Computed values

We ran DFT (r2SCAN) on LaYIr2B2N2 (P4mm) and found that its interband ε2 (3 eV) is 11 and its interband ε2 (5 eV) is 8.9.
We ran DFT (r2SCAN) on HfZr6Rh2 (C2/m) and found that its interband ε2 (0.5 eV) is 107, its interband ε2 (0.75 eV) is 65, its interband ε2 (1 eV) is 47, its interband ε2 (1.25 eV) is 36, its interband ε2 (1.5 eV) is 30 and its interband ε2 (2 eV) is 23.
When MoFeNiRh (#119) is calculated with DFT (r2SCAN), the interband ε2 (0.5 eV) is 41, the interband ε2 (0.75 eV) is 54, the interband ε2 (1 eV) is 49, the interband ε2 (1.25 eV) is 46, the interband ε2 (1.5 eV) is 46 and the interband ε2 (2 eV) is 36.
We ran r²SCAN+rVV10 on Ag2TaBr8 (#10) and found that its interband ε2 (3 eV) is 3.2 and its interband ε2 (5 eV) is 1.3.
When MoRhPt4 (#12) is calculated with DFT (r2SCAN), the interband ε2 (3 eV) is 20 and the interband ε2 (5 eV) is 6.8.
We ran DFT (r2SCAN) on ZrPd4Pt3 (#71) and found that its interband ε2 (3 eV) is 16 and its interband ε2 (5 eV) is 7.7.
When CaMg4Au5 (#123) is calculated with DFT (r2SCAN), the interband ε2 (0.5 eV) is 67, the interband ε2 (0.75 eV) is 53, the interband ε2 (1 eV) is 26, the interband ε2 (1.25 eV) is 24, the interband ε2 (1.5 eV) is 19 and the interband ε2 (2 eV) is 14.
We ran DFT (r2SCAN) on Np3Se4 (I-43d) and found that its interband ε2 (0.5 eV) is 15, its interband ε2 (0.75 eV) is 8.8, its interband ε2 (1 eV) is 5.9, its interband ε2 (1.25 eV) is 6.9, its interband ε2 (1.5 eV) is 6.8 and its interband ε2 (2 eV) is 6.1.